When Cu2Ga2TeS3 (C2) is calculated with r²SCAN, the electronic permittivity is 8.56, the ionic permittivity is 2.51, the refractive index is 2.93, the birefringence is 0.026, the reflectance below the gap is 0.241 and the electronic polarisability is 28.1 Å³ per formula unit. We ran HSE on CaAg2ZnF8 (calcium silver zinc fluoride) (P-1, No. 2) and found that its electronic permittivity is 2.63, its refractive index is 1.62, its birefringence is 0.202, its reflectance below the gap is 0.056 and its electronic polarisability is 14.4 Å³ per formula unit. When Ba2NbO3N (Cmcm, No. 63) is calculated with HSE, the electronic permittivity is 5.38, the refractive index is 2.32, the birefringence is 0.463, the reflectance below the gap is 0.158 and the electronic polarisability is 16.2 Å³ per formula unit. We ran HSE on La4Zr3O12 (P1) and found that its electronic permittivity is 4.15, its refractive index is 2.04, its birefringence is 0.040, its reflectance below the gap is 0.117 and its electronic polarisability is 34.1 Å³ per formula unit. We ran HSE on PdAlCrO6 (P42nm) and found that its electronic permittivity is 11.0, its refractive index is 3.32, its birefringence is 0.244, its reflectance below the gap is 0.288 and its electronic polarisability is 15.8 Å³ per formula unit.